When europium diselenide [I4/mcm] is calculated with r2SCAN+U, the E(trivalent) − E(divalent) is 1.03 eV per ion and the (V_divalent − V_trivalent)/V_divalent is 7.8 %.